{"compound": "anatase TiO2", "space_group": "I41/amd", "method": "r2SCAN+U", "density [g/cm^3]": 3.86, "measured": "density 3.84 g/cm³ (anatase, theoretical density)"}
{"compound": "Li13Cr5O18", "space_group": "C2/c, #15", "method": "r2SCAN+U+rVV10", "density [g/cm^3]": 3.61, "energy above the lowest-energy combination of other phases [meV atom⁻¹]": 33}
{"compound": "Tl3AsS4", "space_group": "I-43m", "method": "DFT-PBE", "density [g/cm^3]": 5.69, "cohesive energy (E_coh) [eV atom⁻¹]": 2.92, "measured": "Tl3AsS4 (Pnma): density 6.2 g/cm³"}
{"compound": "Be2Os(CN)6", "space_group": "Immm", "method": "r2SCAN+rVV10", "density [g/cm^3]": 2.15, "energy above the lowest-energy combination of other phases [meV atom⁻¹]": 186, "cohesive energy (E_coh) [eV atom⁻¹]": 6.26}
{"compound": "VMn4B2P", "space_group": "I4/mcm", "method": "DFT-r2SCAN", "density [g/cm^3]": 6.46, "energy above the lowest-energy combination of other phases [meV atom⁻¹]": 46, "cohesive energy (E_coh) [eV atom⁻¹]": 4.68, "electronic density of states at the Fermi level N(EF) [per eV per atom]": 0.33}
{"compound": "Mg2PdO4", "space_group": "Imma", "method": "DFT-r2SCAN", "density [g/cm^3]": 4.77, "energy above the lowest-energy combination of other phases [meV atom⁻¹]": 17, "cohesive energy (E_coh) [eV atom⁻¹]": 4.63}
{"compound": "CsBaI3", "space_group": "Pnma", "method": "r2SCAN+rVV10", "density [g/cm^3]": 4.54, "cohesive energy (E_coh) [eV atom⁻¹]": 3.44, "measured": "CsBaI3 (phase not stated): density 4.8 g/cm³ (single crystal, Eu-doped)"}
{"compound": "Th2GeO6", "space_group": "I41/acd, #142", "method": "DFT-r2SCAN", "density [g/cm^3]": 8.74, "energy above the lowest-energy combination of other phases [meV atom⁻¹]": 21, "cohesive energy (E_coh) [eV atom⁻¹]": 7.03}
{"compound": "PrAgS2", "space_group": "P-421m, #113", "method": "DFT-r2SCAN", "density [g/cm^3]": 5.32, "energy above the lowest-energy combination of other phases [meV atom⁻¹]": 30}
{"compound": "β-Hg(IO3)2", "method": "DFT-r2SCAN", "density [g/cm^3]": 6.29, "energy above the lowest-energy combination of other phases [meV atom⁻¹]": 21, "cohesive energy (E_coh) [eV atom⁻¹]": 2.54}
{"compound": "Bi2O3", "space_group": "Cmc21, #36", "method": "DFT-r2SCAN", "density [g/cm^3]": 9.39, "energy above the lowest-energy combination of other phases [meV atom⁻¹]": 115, "cohesive energy (E_coh) [eV atom⁻¹]": 3.79, "measured": "Bi2O3 (bismite, P21/c): density 9 g/cm³; Bi2O3 (monoclinic, P21/c): cohesive energy 3.573 eV per atom (0 K)"}
{"compound": "K2CoIO6", "space_group": "I4/mmm, #139", "method": "r2SCAN+rVV10", "density [g/cm^3]": 4.93, "energy above the lowest-energy combination of other phases [meV atom⁻¹]": 128, "cohesive energy (E_coh) [eV atom⁻¹]": 3.65}
{"compound": "Sr2Mn2O5", "space_group": "Pbam, #55", "method": "DFT-PBE", "density [g/cm^3]": 5.31, "energy above the lowest-energy combination of other phases [meV atom⁻¹]": -27, "cohesive energy (E_coh) [eV atom⁻¹]": 5.23}
{"compound": "TlBr2", "space_group": "I41/a, #88", "method": "DFT-PBE", "density [g/cm^3]": 5.11, "energy above the lowest-energy combination of other phases [meV atom⁻¹]": 9, "cohesive energy (E_coh) [eV atom⁻¹]": 2.23}
{"compound": "RbAgCl2", "space_group": "R-3m, #166", "method": "r2SCAN+rVV10", "density [g/cm^3]": 2.74, "cohesive energy (E_coh) [eV atom⁻¹]": 2.99}
{"compound": "Li5Al6H4", "space_group": "R-3m, #166", "method": "r2SCAN+rVV10", "density [g/cm^3]": 1.88, "energy above the lowest-energy combination of other phases [meV atom⁻¹]": 34, "electronic density of states at the Fermi level N(EF) [per eV per atom]": 0.15}
{"compound": "LaInTe2", "space_group": "R-3m, #166", "method": "DFT-r2SCAN", "density [g/cm^3]": 5.64, "energy above the lowest-energy combination of other phases [meV atom⁻¹]": 77, "cohesive energy (E_coh) [eV atom⁻¹]": 3.96}
{"compound": "Cs2ScInF6", "space_group": "Fm-3m, #225", "method": "r2SCAN+rVV10", "density [g/cm^3]": 4.54, "cohesive energy (E_coh) [eV atom⁻¹]": 4.71}
{"compound": "zincblende ZnO", "system": "-0.75% (001) biaxial strain", "method": "DFT-PBEsol", "density [g/cm^3]": 5.726, "mean NN distance [Å]": 1.972, "distance from oxygen to the closest atom in its first coordination shell [Å]": 1.972, "first-shell O bond distance (max.) [Å]": 1.972, "(001) out-of-plane strain [%]": 1.153, "measured": "unstrained ZnO (zincite, P63mc): density 5.68 g/cm³ (specific gravity)"}
{"compound": "VI2", "space_group": "Pbcn", "method": "r2SCAN+rVV10", "density [g/cm^3]": 5.47, "cohesive energy (E_coh) [eV atom⁻¹]": 3.38, "measured": "VI2 (P-3m1): density 5.26 g/cm³, cohesive energy 3.4 eV per atom (heats of formation)"}
{"compound": "scheelite-type KTcO4", "method": "DFT-PBE", "density [g/cm^3]": 3.05, "energy above the lowest-energy combination of other phases [meV atom⁻¹]": -158, "cohesive energy (E_coh) [eV atom⁻¹]": 5.14}
{"compound": "Cs2TeO4", "space_group": "P4122, #91", "method": "DFT-r2SCAN", "density [g/cm^3]": 5.01, "energy above the lowest-energy combination of other phases [meV atom⁻¹]": 28, "cohesive energy (E_coh) [eV atom⁻¹]": 3.65}
{"compound": "SnSeS", "space_group": "P63mc", "method": "r2SCAN+rVV10", "density [g/cm^3]": 5.13, "energy above the lowest-energy combination of other phases [meV atom⁻¹]": 15, "cohesive energy (E_coh) [eV atom⁻¹]": 3.55}
{"compound": "RbAlF4", "space_group": "P4/mbm", "method": "DFT-r2SCAN", "density [g/cm^3]": 3.81, "cohesive energy (E_coh) [eV atom⁻¹]": 4.96}
{"compound": "KAgCuSe2", "space_group": "I-4m2", "method": "DFT-r2SCAN", "density [g/cm^3]": 5.22, "energy above the lowest-energy combination of other phases [meV atom⁻¹]": 75, "cohesive energy (E_coh) [eV atom⁻¹]": 3.07, "electronic density of states at the Fermi level N(EF) [per eV per atom]": 0.64}
{"compound": "LuIrIn5", "space_group": "P4/mmm", "method": "DFT-r2SCAN", "density [g/cm^3]": 9.94, "energy above the lowest-energy combination of other phases [meV atom⁻¹]": -12, "cohesive energy (E_coh) [eV atom⁻¹]": 3.76, "electronic density of states at the Fermi level N(EF) [per eV per atom]": 0.33}
{"compound": "Rb2TaNbO6", "space_group": "Pmm2", "method": "DFT-r2SCAN", "density [g/cm^3]": 6.632, "mean NN distance [Å]": 2.095, "cell length a [Å]": 4.006, "cell length b [Å]": 5.801, "unit-cell edge length c [Å]": 5.827, "average distance from the Rb site to the atoms in its nearest-neighbour shell [Å]": 2.868}
{"compound": "Th3Mn2Co2Si4", "space_group": "I4mm, #107", "method": "DFT-r2SCAN", "density [g/cm^3]": 8.45, "energy above the lowest-energy combination of other phases [meV atom⁻¹]": 14, "cohesive energy (E_coh) [eV atom⁻¹]": 5.41, "electronic density of states at the Fermi level N(EF) [per eV per atom]": 0.67}
{"compound": "CsFeTiO4", "space_group": "F-43m", "method": "DFT-r2SCAN", "density [g/cm^3]": 3.33, "cohesive energy (E_coh) [eV atom⁻¹]": 5.51}
{"compound": "AgIrTe2", "space_group": "Fd-3m", "method": "DFT-r2SCAN", "density [g/cm^3]": 10.00, "energy above the lowest-energy combination of other phases [meV atom⁻¹]": 189, "cohesive energy (E_coh) [eV atom⁻¹]": 3.70, "electronic density of states at the Fermi level N(EF) [per eV per atom]": 0.41}
{"compound": "VMnFe2Sb2", "space_group": "P-4m2", "method": "r2SCAN+rVV10", "density [g/cm^3]": 7.45, "energy above the lowest-energy combination of other phases [meV atom⁻¹]": 142, "cohesive energy (E_coh) [eV atom⁻¹]": 4.01, "electronic density of states at the Fermi level N(EF) [per eV per atom]": 0.61}
{"compound": "LaRh2Si2", "space_group": "I4/mmm", "method": "DFT-PBEsol", "density [g/cm^3]": 7.77, "electronic density of states at the Fermi level N(EF) [per eV per atom]": 0.58}